According to AFQMC on the volume (against r2SCAN), zinc blende boron nitride has an AFQMC volume correction of -0.3 %.